Calculated properties

Within r2SCAN+rVV10, Cs2Ag3Br5 [C2/m, #12] is found to have an energy above the hull (EAH) of 8 meV/atom, an atomization energy per atom of 2.93 eV atom⁻¹ and a density of 5.20 g/cm3.
C32H26CrN6S8 [P-1, #2] was studied in r2SCAN+rVV10, where its energy above the hull (EAH) equals 215 meV/atom, its atomization energy per atom equals 5.00 eV atom⁻¹ and its density equals 1.54 g/cm3.